Computed values

| Formula | Space group | Method | Result |
|---|---|---|---|
| In3AgSc6 | P21/m | r2SCAN | energy above the convex hull 66 meV per atom; E_coh per atom 3.81 eV atom⁻¹; density of states at the Fermi level 0.61 per eV per atom; bare Sommerfeld coefficient 14.3 mJ/(mol K²); volumetric mass density 5.36 g/cm^3 |
| ZnTi2N MAX phase | - | r2SCAN+rVV10, harmonic | edge wavenumber ratio ν_high/ν_low for the first gap in the r2SCAN lattice vibration spectrum (1 in the absence of a gap) 1.06; zero-point energy (r2SCAN) 57.7 meV per atom; phonon entropy at 298 K calculated with r2SCAN 89.6 J/(mol K) |